First-principles data

CeGeI₆ (C2/m) was studied in r2SCAN+rVV10, where its energy above hull equals 106 meV/atom, its cohesive energy equals 3.02 eV/atom, its density equals 4.97 g/cm³ and its formation energy with spin-orbit coupling equals -0.874 eV/atom. Li₂GaMoF₈ (Cmmm) was studied in r2SCAN+U, where its energy above hull equals 23 meV/atom and its density equals 4.10 g/cm³. Within r2SCAN, Fr₂GeF₆ (P3̄m1) is found to have an energy above hull of 10 meV/atom, a density of 6.06 g/cm³ and a formation energy with spin-orbit coupling of -2.967 eV/atom. Within r2SCAN+rVV10, VS₂Br₂ (P1̄) is found to have an energy above hull of 26 meV/atom, a cohesive energy of 3.63 eV/atom and a density of 3.92 g/cm³. Pb₂GeI₆ (R3̄m) was studied in r2SCAN+rVV10, where its energy above hull equals 12 meV/atom, its cohesive energy equals 2.69 eV/atom, its density equals 5.77 g/cm³ and its formation energy with spin-orbit coupling equals -0.517 eV/atom. FeAl2O4 (I41/amd) was studied in r2SCAN+U, where its energy above hull equals 0.0 meV/atom and its density equals 4.26 g/cm³. Experiment gives FeAl2O4 (cubic, Fd-3m) a density of 4.35 g/cm³ (theoretical density). Within r2SCAN, K3LiBe2H8 (P-3m1) is found to have an energy above hull of 12 meV/atom, a cohesive energy of 2.53 eV/atom and a density of 1.41 g/cm³. NaErSi₂O₆ (C2/c) was studied in r2SCAN (remark: 4f levels left out), where its energy above hull equals 0.0 meV/atom and its density equals 4.60 g/cm³.